DFT results

We ran r2SCAN + SOC on negative charge carriers (e⁻) in Mg2CdTeSe2 [Cmc21, orthorhombic] and found that its S (900 K, doping 1e+18 cm⁻³) is -427 uV/K, its S (900 K, doping 1e+19 cm⁻³) is -236 uV/K and its S (900 K, doping 1e+20 cm⁻³) is -87 uV/K.